Computed values

At the SevenNet-l3i5 (machine-learned potential) level, CuGeAsSe (R3m, No. 160) shows a C$_{44}$ of 16.68 GPa, a ν$_{VRH}$ of 0.351, a speed of sound (longitudinal, polycrystalline) of 3.862 km/s, a polycrystalline transverse sound velocity of 1.851 km/s and a Debye temperature derived from elastic moduli of 218.7 K. At the GGA-PBEsol level, NaCdI$_{3}$ (R$\bar{3}$, No. 148) ((0001) in-plane biaxial strain of +2%, no out-of-plane cell relaxation) shows an electron band mass of 0.25 m0.